At the GFN1-xTB (tight binding) level, Ge3Si2 [Cm] shows a unit cell volume of 467.2 Å³ and a number of formula units Z of 4.

According to PET-OMat-S (machine-learned potential), InPdSr [Pnma] has a unit cell volume (Z = 4) of 307.4 Å³ and a volume per atom of 25.61 Å³.

At the DFT-r2SCAN level, K3CuMo2O8 [C2/c] shows a cell volume V of 938.6 Å³, a number of formula units Z of 4 and a volume per atom of 16.76 Å³.

At the r2SCAN+rVV10 level, PbLu2S4 [Pnma] shows a unit cell volume of 649.0 Å³ and a number of formula units Z of 4.

According to r2SCAN+rVV10, Ca6HfO8 [Fm-3m] has a unit cell volume (60 atoms) of 856.8 Å³ and a volume per atom of 14.28 Å³.

According to DFT (LDA), inverse Heusler Mn2RuSn (remark: doubtful) has a volume of the conventional unit cell of 216.1 Å³ and a number of formula units Z of 4.

According to DFT-r2SCAN, AlKO7P2 [P2_1/c] has a unit cell volume of 547.4 Å³ and a number of formula units Z of 4.

At the DFT-r2SCAN level, N3PTi4 [P6_3/mmc] shows a cell volume of 171.7 Å³ and a number of atoms in the cell of 16.

At the PBE+D3(BJ) level, ZrVSe2Te2 [Pm] shows a unit-cell volume (6 atoms) of 142.9 Å³ and a volume per atom of 23.81 Å³.

At the MS2 level, MnTa [Pm-3m] shows a cell volume (2 atoms) of 28.09 Å³.

At the rSCAN level, TiRuCoGa [F-43m] shows a unit-cell volume (Z = 4) of 207.6 Å³.

At the DFT-PBEsol level, BMg2Pd4Pt2 [I4/mmm] shows a cell volume V (Z = 2) of 257.9 Å³ and a volume per atom of 14.33 Å³.

According to DFT-r2SCAN, Dy8Ge6Na2O26 [P-3] has a volume of the unit cell (42 atoms) of 533.8 Å³.

At the SevenNet-0 (machine-learned potential) level, Br6Cs5Rb [P-3m1] shows a unit-cell volume (12 atoms) of 589.9 Å³.

According to MACE-MPA-0 (machine-learned potential), AgBiSr [Pnma] has a unit cell volume of 360.4 Å³ and a number of formula units Z of 4.

According to r2SCAN+rVV10, BaBi4KPtRh3 [P-1] has a unit cell volume (20 atoms) of 492.6 Å³ and a volume per atom of 24.63 Å³.